First-principles data

* GePSr in P4/nmm: r2SCAN+rVV10 energy above hull 99 meV/atom, cohesive energy 3.96 eV/atom, states at Fermi level 0.30 per eV per atom, unenhanced Sommerfeld coefficient 2.13 mJ/(mol K²), density 4.08 g/cm³
* VCo7 in P-6m2: r2SCAN meta-GGA energy above hull 66 meV/atom, cohesive energy 4.69 eV/atom, states at Fermi level 0.81 per eV per atom, unenhanced Sommerfeld coefficient 15.36 mJ/(mol K²), density 8.87 g/cm³
* B₄CoMn₃ in Pm: PBEsol+DMFT at 600 K with a fixed double counting magnetic ions' share of the states at the poorer edge of the gap by DMFT, taken as 0 if there is no gap or a wide band sets it 0.00 %, electronic heat capacity coefficient by DMFT 62.96 mJ/(mol K²)
* IrAsTe in Pmn21: r2SCAN meta-GGA lowest optical phonon at the zone centre (negative if imaginary) 99.33 cm⁻¹, mean linear thermal expansion coefficient at 300 K 6.242 10⁻⁶/K, mean Grüneisen parameter at 300 K 1.439, heat capacity at constant pressure at 300 K 70.74 J/(mol K), entropy at 298.15 K 94.23 J/(mol K)
* Rb3Sc3HfSe8 in R-3m: r2SCAN+rVV10 vibrational entropy (50 K) 78 J/(mol K), vibrational entropy (100 K) 222 J/(mol K), vibrational entropy (200 K) 436 J/(mol K), vibrational entropy (298 K) 578 J/(mol K), vibrational entropy (600 K) 832 J/(mol K), vibrational entropy (1000 K) 1023 J/(mol K)
* Nb4CoNi in P4/mcc: r2SCAN meta-GGA energy above hull 0.0 meV/atom, cohesive energy 5.98 eV/atom, states at Fermi level 1.03 per eV per atom, unenhanced Sommerfeld coefficient 14.64 mJ/(mol K²), density 8.73 g/cm³
* FeH₆Mg₂ in Fm-3m: r2SCAN meta-GGA vibrational entropy (50 K) 2.7 J/(mol K), vibrational entropy (100 K) 17.1 J/(mol K), vibrational entropy (200 K) 56.7 J/(mol K), vibrational entropy (298 K) 93.6 J/(mol K), vibrational entropy (600 K) 184.5 J/(mol K), vibrational entropy (1000 K) 274.5 J/(mol K)
* GeMoO₄ in I4₁md: r2SCAN meta-GGA energy above hull 83 meV/atom, cohesive energy 5.36 eV/atom, states at Fermi level 0.13 per eV per atom, unenhanced Sommerfeld coefficient 1.80 mJ/(mol K²), density 6.19 g/cm³
* Ge₄Ni₂Pt in R-3m: PBEsol+DMFT electronic heat capacity coefficient γ 6.034 mJ/(mol K²)
* C₆H₄KN₃O₃S in P2₁2₁2₁: r2SCAN+rVV10 isochoric heat capacity (50 K) 52 J/(mol K), isochoric heat capacity (100 K) 101 J/(mol K), isochoric heat capacity (200 K) 162 J/(mol K), isochoric heat capacity (298 K) 212 J/(mol K), isochoric heat capacity (600 K) 315 J/(mol K), isochoric heat capacity (1000 K) 376 J/(mol K)
* LaPtZr in P4/nmm: r2SCAN meta-GGA energy above hull 0.0 meV/atom, cohesive energy 6.01 eV/atom, states at Fermi level 0.78 per eV per atom, unenhanced Sommerfeld coefficient 5.52 mJ/(mol K²), density 9.07 g/cm³, formation energy with spin-orbit coupling -0.912 eV/atom
* AlCuOSe in P4/nmm: r2SCAN meta-GGA energy above hull 447 meV/atom, cohesive energy 4.44 eV/atom, states at Fermi level 0.22 per eV per atom, unenhanced Sommerfeld coefficient 2.12 mJ/(mol K²), density 5.68 g/cm³
* Br₃Rh in C2/m: r2SCAN+rVV10 vibrational entropy (50 K) 20.4 J/(mol K), vibrational entropy (100 K) 55.6 J/(mol K), vibrational entropy (200 K) 110.4 J/(mol K), vibrational entropy (298 K) 147.2 J/(mol K), vibrational entropy (600 K) 214.8 J/(mol K), vibrational entropy (1000 K) 265.6 J/(mol K)
* AgSn₈Sr₂ in P4/mmm: r2SCAN meta-GGA energy above hull 135 meV/atom, cohesive energy 3.16 eV/atom, states at Fermi level 0.46 per eV per atom, unenhanced Sommerfeld coefficient 12.1 mJ/(mol K²), density 6.65 g/cm³, formation energy with spin-orbit coupling -0.198 eV/atom
* Fe₂Mo₂Y in I4/mmm: r2SCAN meta-GGA energy above hull 279 meV/atom, cohesive energy 4.67 eV/atom, states at Fermi level 0.78 per eV per atom, unenhanced Sommerfeld coefficient 9.25 mJ/(mol K²), density 7.71 g/cm³
* Al₂Ru in Cmcm: PBEsol+DMFT electronic heat capacity coefficient γ 2.409 mJ/(mol K²)
* AgAl₅NbW₂ in C2: PBEsol+DMFT electronic heat capacity coefficient γ 14.319 mJ/(mol K²)
* AgCl₃Rb₂ in Pnma: r2SCAN+rVV10 vibrational entropy (50 K) 54.0 J/(mol K), vibrational entropy (100 K) 124.2 J/(mol K), vibrational entropy (200 K) 216.0 J/(mol K), vibrational entropy (298 K) 273.0 J/(mol K), vibrational entropy (600 K) 376.2 J/(mol K), vibrational entropy (1000 K) 452.4 J/(mol K)
* NiTaTi₂ in P4/mmm: PBEsol+DMFT electronic heat capacity coefficient γ 8.020 mJ/(mol K²)
* BaTe₃Ti in P6₃/mmc: r2SCAN+rVV10 energy above hull 66 meV/atom, cohesive energy 4.21 eV/atom, states at Fermi level 0.40 per eV per atom, unenhanced Sommerfeld coefficient 4.75 mJ/(mol K²), density 5.93 g/cm³, formation energy with spin-orbit coupling -1.278 eV/atom
* Cs₃NpSe₉U₂ in P-3m1: r2SCAN+rVV10 energy above hull 29 meV/atom, cohesive energy 4.36 eV/atom, states at Fermi level 0.33 per eV per atom, unenhanced Sommerfeld coefficient 11.7 mJ/(mol K²), density 6.15 g/cm³
* amorphous Fe69Zr13Ni11B7: r2SCAN meta-GGA (remark: a learned potential made the glass) vibrational entropy at 300 K 3.56 k_B per atom, zero-point energy 38.0 meV/atom
* α-LiNH2 in I-4: r2SCAN meta-GGA isochoric heat capacity (50 K) 5.2 J/(mol K), isochoric heat capacity (100 K) 18.0 J/(mol K), isochoric heat capacity (200 K) 42.4 J/(mol K), isochoric heat capacity (298 K) 55.6 J/(mol K), isochoric heat capacity (600 K) 72.0 J/(mol K), isochoric heat capacity (1000 K) 81.2 J/(mol K)
* Cu₃Sn-based alloy with site fractions of 6/30 Fe on the Cu sublattice and 1/10 Sb on the Sn sublattice: r2SCAN meta-GGA volume change on forming from the elements -9.82 %, heat of formation 0.0269 eV/atom, energy above competing phases 0.0503 eV/atom